DFT results

## rhenium ditelluride (space group P-1, triclinic)
r2SCAN+rVV10 results
E_f: -0.11 eV atom⁻¹

## triclinic HfZrO4(001) [baddeleyite (001)]/HfO2(010) (Pbca)
r2SCAN+rVV10 results
work of separation per unit area: 3.40 J m⁻²
minimum interfacial distance: 2.03 angstrom
interface dipole: 0.19 eV

## SrPtAl2Si (space group I4mm, tetragonal)
PBEsol results
lowest optical phonon frequency at Γ (imaginary shown as negative): 116.0 cm-1

## Au2CdSiTe4 (space group I-42m, tetragonal)
r2SCAN results
lowest optical phonon frequency at Γ (imaginary shown as negative): 10.97 cm-1

## Au6Zn2Ge (space group C2/m, monoclinic)
r2SCAN results
gold 5d density of states at the Fermi energy per eV per gold atom: 0.078
zinc 3d density of states at the Fermi energy per eV per zinc atom: 0.005
germanium 4s density of states at the Fermi energy per eV per germanium atom: 0.074
germanium 4p density of states at the Fermi energy per eV per germanium atom: 0.46

## Sc3InO (space group Pm-3m, cubic)
r2SCAN results
B_0: 106 GPa

## K2Al(IO3)6 (space group R-3, rhombohedral)
r2SCAN results
magnitude of the Al quadrupole coupling constant: 0.422 MHz
highest-frequency Al NQR line: 0.127 MHz
electric field gradient V_zz at I: -52.2 ×10²¹ V/m²
electric field gradient asymmetry η at the iodine nucleus: 0.24
magnitude of the I quadrupole coupling constant: 868 MHz
highest-frequency I NQR line: 257 MHz

## C20H14N2 (space group P-1)
r2SCAN+rVV10 results
energy above the convex hull: 304 meV/atom
cohesion energy: 5.31 eV atom⁻¹
volumetric mass density: 1.33 g/cm^3

## Sc4AsS3 (space group I4/mmm, tetragonal)
r2SCAN results
ratio of the two largest principal plasma energies (smaller/larger): 1
flat-surface solar absorptance: 42 %
daylight transmittance at a film thickness of 200 nm: 3 %
LSPR quality factor −ε′/ε″ (λ = 555 nm): 0.00
reflectance (555 nm): 11 %
absolute reflectance anisotropy between polarizations at 555 nm: 0 points

## ScFe6In6 (space group Immm, orthorhombic)
r2SCAN results
product of resistivity and electron mean free path along the least favourable axis: 21.2 ×10⁻¹⁶ Ω m²
current spin polarization: 57 %

## Ba2Pd2Si (space group Fdd2, orthorhombic)
r2SCAN results
reflectivity at 450 nm: 42 %
reflectivity at 550 nm: 47 %
reflectivity at 633 nm: 57 %
reflectivity at 650 nm: 57 %

## La2Pd3Al2 (space group Cmcm)
r2SCAN results
small-sphere absorption in water over the 400–700 nm range: 17 μm²/μm³
small-sphere absorption in water over the 700–1350 nm range: 6.1 μm²/μm³

## Mg5NiAg (space group P4/mmm, tetragonal)
r2SCAN results
free-carrier plasma frequency: 6.72 eV
root-mean-square Fermi velocity: 8.78 ×10⁵ m/s
ρ_0 × λ: 10.1 ×10⁻¹⁶ Ω m²
min. plasma freq.: 6.68 eV
max. plasma freq.: 6.82 eV
product of bulk resistivity and mean free path (ρ_0λ) along the optimal axis: 10.0 ×10⁻¹⁶ Ω m²

## K2CaCoF6 (space group P2/m, monoclinic)
r2SCAN+U results
magnitude of the Co quadrupole coupling constant: 95.6 MHz
highest-frequency Co NQR line: 20.4 MHz

## Ba2Zn2Ga2Cr7Sn2O22 (space group P-3m1, trigonal)
r2SCAN+U results
11 component of the elastic stiffness tensor in Voigt notation: 312 GPa
12 component of the elastic stiffness tensor in Voigt notation: 121 GPa
13 component of the elastic stiffness tensor in Voigt notation: 84.2 GPa
33 component of the elastic stiffness tensor in Voigt notation: 200 GPa
44 component of the elastic stiffness tensor in Voigt notation: 55.8 GPa
14 component of the elastic stiffness tensor in Voigt notation: -2.8 GPa

## Ir4PdGa5 (space group P4/mmm)
r2SCAN results
reflectivity at 450 nm: 41 %
reflectivity at 550 nm: 48 %
reflectivity at 633 nm: 53 %
reflectivity at 650 nm: 54 %

## Y2RuGa3 (space group P63/mmc)
r2SCAN results
yttrium 4d density of states at the Fermi energy per eV per yttrium atom: 0.46
ruthenium 4d density of states at the Fermi energy per eV per ruthenium atom: 0.47
gallium 4s density of states at the Fermi energy per eV per gallium atom: 0.026
gallium 4p density of states at the Fermi energy per eV per gallium atom: 0.21

## Cu2MnSiSe4 (space group Pmn2_1, orthorhombic), temp. 300 K
r2SCAN results
third- to second-order force ratio F_3/F_2 in percent at classical thermal displacements: 21
% of heat-carrying phonon scattering from 4ph processes: 13
100 × κ_C/(κ_P + κ_C): 4

## In2SiS3 (space group P-1, triclinic)
r2SCAN+rVV10 results
average frequency weighted by the In partial VDOS: 55 cm-1
average frequency weighted by the Si partial VDOS: 384 cm-1
average frequency weighted by the S partial VDOS: 225 cm-1

## Cs2NbF6 (space group P-3m1, trigonal)
r2SCAN results
u_rms,∥c(Cs, 298 K): 0.145 angstrom
rms vibrational amplitude of cesium in a direction perpendicular to c at 298 K: 0.142 angstrom
u_rms,∥c(Nb, 298 K): 0.127 angstrom
rms vibrational amplitude of niobium in a direction perpendicular to c at 298 K: 0.115 angstrom
u_rms,∥c(F, 298 K): 0.168 angstrom
rms vibrational amplitude of fluorine in a direction perpendicular to c at 298 K: 0.172 angstrom

## IrSi2 (space group Fm-3m, cubic)
PBEsol results
elastic constant C44: 37.11 GPa
Poisson's ratio from the Hill-averaged bulk and shear moduli: 0.438
polycrystalline longitudinal elastic wave velocity v_l: 5.052 km/s
S-wave velocity of the polycrystalline material: 1.675 km/s
θ_D from elastic constants: 228.9 K

## SrPtGa (space group P63/mmc)
r2SCAN results
magnitude of the Ga quadrupole coupling constant: 53.4 MHz
highest-frequency Ga NQR line: 26.7 MHz

## LuBiO4 (space group P4/nbm, tetragonal)
r2SCANh results
net spin moment: 0.00 Bohr magnetons per atom

## SrYAuSeTe2 (space group Cmcm)
PBEsol results
harmonic average of the effective mass of holes over crystal directions: 0.223 mₑ
polycrystalline shear modulus in the Voigt-Reuss-Hill approximation: 25.18 GPa
modulus of elasticity (Hill average): 64.57 GPa
Poisson's ratio from the Hill-averaged bulk and shear moduli: 0.282
polycrystalline longitudinal elastic wave velocity v_l: 3.400 km/s
S-wave velocity of the polycrystalline material: 1.874 km/s

## Cs3Al2Sb3 (space group P2_1/m, monoclinic), point defect Cr_{Al}, growth conditions most conducive to defect formation
r2SCAN+rVV10 with HSE06 band edges results
remark: further charges may be stable
formation energy ΔE_f with the Fermi level at the center of the bandgap: 0.64 eV

## Pu3Au4Al2 (space group C2/m, monoclinic)
r2SCAN results
Al 3p electron count per atom (filled states): 2.1
Al 3p-band center vs. E_F (occupied states): -3.00 eV

## K4BN2Cl (space group Cmmm, orthorhombic), non-spin-polarized
r2SCAN results
E_f: -0.91 eV atom⁻¹

## Cs2MgInSb2 (space group Ibam, orthorhombic)
r2SCAN+rVV10 results
daylight transmittance of a 10 nm film: 44 %
bandwidth of hyperbolic dispersion: 0.46 eV
interband ε_2 averaged over 800–2500 nm: 3.1

## Ni2Pd9Pt (space group P4/mmm, tetragonal)
r2SCAN results
normalized volume derivative of the magnetic moment, (V/M)(dM/dV): 0.64
hydrostatic bulk modulus: 185 GPa

## Pa4NpO10 (space group R-3m, rhombohedral)
r2SCAN results
average Bader volume of Pa: 16.1 Å³
average Bader volume of Np: 17.3 Å³
average Bader volume of O: 12.4 Å³

## CmO2 (space group Fm-3m), (331) surface
r2SCAN results
surface energy γ: 1.10 J m⁻²

## KHg4Bi3 (space group P4/mmm), -4.5% biaxial strain in the (001) plane
r2SCAN results
atomic volume: 32.5 A^3/atom